crystal & symmetry & method & average volume of nickel atoms by Bader partitioning [Å3] & average volume of cobalt atoms by Bader partitioning [Å3] & average volume of manganese atoms by Bader partitioning [Å3] & average volume of tellurium atoms by Bader partitioning [Å3] \\
\hline
NiCo$_2$MnTe$_6$ & R3, No. 146 & r²SCAN & 12.6 & 12.6 & 12.5 & 28.8 \\